Computed values

Task: estimate the MACE-MPA-0 (machine-learned potential) result for NaGaI4 in I-4.
Answer: unit cell volume 601.9 Å³ and number of atoms in the cell 12

Q: What does MACE-MPA-0 (machine-learned potential) give for Cd2 Se1 Sn2 Te3 in P4/mmm?
A: The unit cell volume is 235.5 Å³ and the number of formula units Z is 1.

Q: What does r2SCAN give for Hf2 In1 Nb1 in P4/mmm?
A: The unit cell volume (4 atoms) is 83.56 Å³.

Q: What does PBEsol give for Au1 Ba1 O6 Pb2 in Cmmm?
A: The unit cell volume (Z = 2) is 317.6 Å³.

Q: What does MACE-MPA-0 (machine-learned potential) give for Al4 Cu1 Pt1 in P4/mmm?
A: The unit cell volume is 102.7 Å³, the number of formula units Z is 1 and the volume per atom is 17.11 Å³.

Q: What does PBEsol give for Al2 Ga3 In1 Sb6 in P31m?
A: The unit cell volume is 356.3 Å³ and the number of atoms in the cell is 12.

Q: What does rigid-ion Morse (force field) give for SrAl2O4 (strontium monoaluminate) in Ama2?
A: The unit cell volume is 379.1 Å³ and the number of formula units Z is 4.

Task: estimate the PBEsol result for ZrTi3B2S2 in P3m1.
Answer: unit cell volume (8 atoms) 109.2 Å³

Task: estimate the r2SCAN+rVV10 result for Ni5GaSe2 in I4/mmm.
Answer: unit cell volume (16 atoms) 230.5 Å³ and volume per atom 14.41 Å³

Task: estimate the r2SCAN result for Ag1 B1 Se2 in C2/c.
Answer: unit cell volume 349.5 Å³ and number of atoms in the cell 16

Q: What does r2SCAN give for Mo1 Pt3 in I4/mmm?
A: The unit cell volume (Z = 2) is 121.4 Å³.

Task: estimate the r2SCAN result for C3 Ta2 W2 in I4/mmm.
Answer: unit cell volume 165.1 Å³, number of formula units Z 2 and volume per atom 11.79 Å³

Task: estimate the r2SCAN result for ordered BaHf0.375Zr0.625O3 in R-3m.
Answer: unit cell volume (hexagonal axes) 1771 Å³ and number of atoms in the cell 120

Q: What does PBEsol give for Li3Sb in Fm-3m?
A: The unit cell volume is 273.0 Å³ and the number of atoms in the cell is 16.

Q: What does MS-B86bl give for Li2 Si1 Te3 in Imm2?
A: The unit cell volume is 366.3 Å³, the number of formula units Z is 2 and the volume per atom is 30.52 Å³.

Task: estimate the rVV10 result for Nb2 Rh1 S6 in C2/m.
Answer: unit cell volume (Z = 2) 354.7 Å³